Crystal & Method & Remark & Mean bond length ⟨d⟩ [Å] & E_form [eV atom⁻¹] \\
\hline
amorphous Si41B23Ca19Al17 oxide & r²SCAN+rVV10 & a learned potential made the glass & 1.824 & -2.993 \\